First-principles data

Calculations on tetragonal Sc$_{2}$SbO$_{2}$ [I4/mmm, no. 139] with MACE-MPA-0 (machine-learned potential) yield a unit-cell volume (10 atoms) of 167.5 Å³ and a volume per atom of 16.75 Å³.

With DFT-PBEsol, we obtain for tetragonal magnesium titanium nitride (MgTi$_{4}$N$_{5}$) [I4/m, no. 87] a unit-cell volume (Z = 2) of 186.6 Å³.

Calculations on rhombohedral lanthanum nickel silicide (La$_{2}$NiSi) [R3m, no. 160] with DFT-PBEsol yield a cell volume V (hexagonal axes, Z = 3) of 256.9 Å³ and a volume per atom of 21.41 Å³.

Calculations on tetragonal Co-Ga compound Co$_{8}$Ga [I4/mmm, no. 139] with DFT-r2SCAN yield a unit cell volume (Z = 2) of 200.0 Å³.

With r2SCAN+rVV10, we obtain for orthorhombic BaCuO$_{2}$ (barium cuprate) [Cmcm, no. 63] a cell volume (Z = 4) of 254.9 Å³ and a volume per atom of 15.93 Å³.

Calculations on cubic Li-Pt-Al compound LiPtAl$_{2}$ [Fm$\bar{3}$m, no. 225] with DFT-PBEsol yield a cell volume of 220.2 Å³ and a number of atoms in the cell of 16.

With PET-MAD-S 1.6+D3(BJ) (machine-learned potential), we obtain for tetragonal lithium yttrium lutetium sulfide (Li$_{2}$YLuS$_{4}$) [I$\bar{4}$m2, no. 119] a cell volume (16 atoms) of 313.7 Å³.

Calculations on defect chalcopyrite cadmium thiogallate with DFT-PBE yield a unit cell volume (14 atoms) of 330.0 Å³.

Calculations on cubic KBiS$_{2}$ (potassium bismuth sulfide) [Fd$\bar{3}$m, no. 227] with DFT-PBE yield a unit cell volume (64 atoms) of 1766 Å³.

With DFT-r2SCAN, we obtain for hexagonal Cd-Cu-In compound CdCu$_{6}$In [P$\bar{6}$m2, no. 187] a unit-cell volume (8 atoms) of 109.3 Å³.

With DFT-r2SCAN, we obtain for Th2Zn17-type Y$_{2}$Fe$_{17}$ a unit cell volume (hexagonal axes, Z = 3) of 782.6 Å³.

Calculations on hexagonal Rb-Ag-Au compound RbAg$_{3}$Au$_{2}$ [P6/mmm, no. 191] with DFT-r2SCAN yield a unit cell volume (6 atoms) of 134.6 Å³.

With PET-OMat-S (machine-learned potential), we obtain for tetragonal rubidium lithium bismuth chloride (Rb$_{2}$LiBiCl$_{6}$) [P4/mmm, no. 123] a conventional cell volume of 323.7 Å³, a number of formula units Z of 1 and a volume per atom of 32.37 Å³.

With r2SCAN+rVV10, we obtain for monoclinic C$_{7}$H$_{8}$BrNO$_{2}$ [P2$_{1}$/c, no. 14] a conventional cell volume (Z = 4) of 774.4 Å³.

With SevenNet-0+D3(BJ) (machine-learned potential), we obtain for CdSnO2 [I4mm] a unit-cell volume (8 atoms) of 143.6 Å³.

With DFT-r2SCAN, we obtain for Li4Ba3Sb4 [Immm] a conventional cell volume of 639.8 Å³, a number of atoms in the cell of 22 and a volume per atom of 29.08 Å³.

With DFT-r2SCAN, we obtain for Ga6AsBi5 [C222] a volume of the conventional unit cell (Z = 2) of 726.9 Å³ and a volume per atom of 30.29 Å³.

With DFT (LDA), we obtain for LaYAg2Te4 [P21] a unit-cell volume of 466.1 Å³ and a number of atoms in the cell of 16.

With PW91, we obtain for rhombohedral CuCrS$_{2}$ (copper chromium disulfide) [R3m, no. 160] a volume of the conventional unit cell (hexagonal axes) of 200.1 Å³, a number of atoms in the cell of 12 and a volume per atom of 16.68 Å³.

Calculations on cubic Mn-Ni-Be compound MnNiBe$_{2}$ [F$\bar{4}$3m, no. 216] with DFT-r2SCAN yield a cell volume V of 156.5 Å³ and a number of atoms in the cell of 16.

Calculations on tetragonal ZrMn$_{2}$FeIr$_{4}$Ga$_{2}$ [P4/mmm, no. 123] with DFT-r2SCAN yield a unit-cell volume (10 atoms) of 143.9 Å³ and a volume per atom of 14.39 Å³.

Calculations on antifluorite Mg2Ge [Fm-3m] with DFT-PBE yield a cell volume (Z = 4) of 265.2 Å³.

Calculations on monoclinic strontium manganese tin oxide (Sr$_{2}$MnSn$_{2}$O$_{8}$) [C2/m, no. 12] with r2SCAN+U yield a volume of the unit cell (26 atoms) of 363.7 Å³.

With MACE-MPA-0 (machine-learned potential), we obtain for trigonal Ta$_{2}$HfSi$_{3}$C$_{6}$ [P3m1, no. 156] a unit cell volume of 152.6 Å³, a number of formula units Z of 1 and a volume per atom of 12.72 Å³.

Calculations on 4H-cadmium iodide with DFT (LDA) yield a unit cell volume of 200.7 Å³, a number of atoms in the cell of 6 and a volume per atom of 33.45 Å³.

With MS-PBEl, we obtain for tetragonal barium rhodium boride (BaRh$_{2}$B$_{2}$) [I4/mmm, no. 139] a cell volume V of 175.3 Å³ and a number of atoms in the cell of 10.

Calculations on monoclinic lanthanum aluminum platinum germanide (La$_{4}$Al$_{3}$PtGe$_{4}$) [C2, no. 5] with DFT-HSE06 yield a cell volume V (24 atoms) of 563.0 Å³.

Calculations on BaNi2P4 [I4/mmm] with DFT-r2SCAN yield a volume of the conventional unit cell of 245.6 Å³, a number of atoms in the cell of 14 and a volume per atom of 17.54 Å³.

With DFT-PBEsol, we obtain for cubic Mg-Zr-Au-Ag compound MgZrAuAg [F$\bar{4}$3m, no. 216] a volume of the conventional unit cell (16 atoms) of 293.6 Å³.

Calculations on monoclinic nickel silver antimonide (Ni$_{4}$AgSb) [C2/m, no. 12] with MACE-MPA-0 (machine-learned potential) yield a cell volume V (Z = 2) of 160.9 Å³.

With DFT (LDA), we obtain for NaCl-type neptunium nitride a unit cell volume (Z = 4) of 107.5 Å³.

Calculations on monoclinic magnesium manganese titanium nitride (Mg$_{3}$Mn$_{2}$Ti$_{5}$N$_{10}$) [P2$_{1}$/m, no. 11] with DFT-r2SCAN yield a unit cell volume (Z = 2) of 382.4 Å³.